r²SCAN with HSE06 band edges gives a vacancy on the Ge sublattice in Ag2BeGeSe4 [I-4] (remark: further charges may be stable) a double acceptor level (-1/-2) above E_v of 1.19 eV, a double acceptor level (-1/-2) below E_c of 0.51 eV, a triple acceptor level (-2/-3) above E_v of 1.44 eV and a triple acceptor level (-2/-3) below E_c of 0.26 eV. r²SCAN with HSE06 band edges predicts that an Al-on-Zr substitution in ordered PbZr0.75Ti0.25O3 [P1] (crystallographic site 1a located at 0.14, 0.69, 0.37) (remark: further charges may be stable) has a transition level (+3/-1) above E_v of 0.54 eV and a transition level (+3/-1) below E_c of 3.44 eV. r²SCAN with HSE06 band edges gives a F-on-Se substitution in Ag5(PO4)Se [P4/nmm] a donor level (+1/0) above E_v of 0.48 eV, a donor level (+1/0) below E_c of 0.87 eV, an acceptor level (0/-1) above E_v of 0.67 eV and an acceptor level (0/-1) below E_c of 0.68 eV. DFT-HSE06 predicts that a Mg-on-Tb substitution in BaTb2S4 [Pnma] (multiplicity 4, Wyckoff letter c, fractional position 0.07, 0.25, 0.39) (remark: 4f levels left out) has a transition level (+1/-1) above E_v of 0.58 eV and a transition level (+1/-1) below E_c of 2.00 eV. r²SCAN+rVV10 with HSE06 band edges gives a C-on-Sb substitution in CdAl4Sb4S [R3m] (crystallographic site 3a located at 0, 0, 0.74) an acceptor level (0/-1) above E_v of 0.05 eV and an acceptor level (0/-1) below E_c of 1.29 eV. DFT-HSE06 predicts that a C-on-O substitution next to Cu in an interstitial position in alpha-quartz SiO2 (remark: C_O–Cu_i(+3) may not be converged; the host may rearrange around C_O–Cu_i(+3)) has a triple donor level (+3/+2) above E_v of 0.44 eV and a triple donor level (+3/+2) below E_c of 7.34 eV. DFT-HSE06 predicts that Ga on Mg's site in AgMgGaSe3 [Cm] has a donor level (+1/0) above E_v of 1.27 eV and a donor level (+1/0) below E_c of 0.03 eV. DFT-HSE06 gives H in an interstitial position in Rb2Cu2TiS4 [P42/mcm] a transition level (+1/-1) above E_v of 1.71 eV and a transition level (+1/-1) below E_c of 0.92 eV. DFT-HSE06 predicts that a Si-on-Sb substitution in Sr2GaSbO6 [I4/m] has an acceptor level (0/-1) above E_v of 1.10 eV and an acceptor level (0/-1) below E_c of 2.13 eV. r²SCAN+rVV10 with HSE06 band edges gives a vacancy on the Se sublattice in ordered AgGaTe0.5Se1.5 [C2] (multiplicity 4, Wyckoff letter c, fractional position 0.25, 0.23, 0.29) a transition level (+2/0) above E_v of 0.19 eV, a transition level (+2/0) below E_c of 1.17 eV, an acceptor level (0/-1) above E_v of 1.05 eV and an acceptor level (0/-1) below E_c of 0.32 eV. DFT-HSE06 predicts that an As-on-Si substitution in SiSe2 [P21/c] (Wyck. 4e, frac. coords [0.36, 0.2, 0.36]) has a donor level (+1/0) above E_v of 1.25 eV, a donor level (+1/0) below E_c of 2.00 eV, an acceptor level (0/-1) above E_v of 1.68 eV and an acceptor level (0/-1) below E_c of 1.57 eV. DFT-HSE06 predicts that Sr on Ag's site in Ag2MgSnS4 [I-4] (site 2c at 0 0.5 0.25) has a donor level (+1/0) above E_v of 1.89 eV and a donor level (+1/0) below E_c of 0.04 eV. r²SCAN with HSE06 band edges predicts that antisite Ca on the Zr sublattice in perovskite CaZrS3 (remark: further charges may be stable) has an acceptor level (0/-1) above E_v of 0.23 eV, an acceptor level (0/-1) below E_c of 1.80 eV, a double acceptor level (-1/-2) above E_v of 0.30 eV and a double acceptor level (-1/-2) below E_c of 1.73 eV. DFT-HSE06 predicts that H in an interstitial position in RhSbSe [P213] has a donor level (+1/0) above E_v of 1.14 eV and a donor level (+1/0) below E_c of 0.05 eV. DFT-HSE06 predicts that a Li-on-Mg substitution in ordered MgTe0.25Se0.5S0.25 [P-4m2] (on the 2g position, fractional coordinates 0, 0.5, 0.15) (remark: further charges may be stable) has an acceptor level (0/-1) above E_v of 0.71 eV and an acceptor level (0/-1) below E_c of 2.15 eV. DFT-r2SCAN gives substitutional C next to substitutional P in Si-I a donor level (+1/0) above E_v of 0.27 eV and an acceptor level (0/-1) above E_v of 0.62 eV.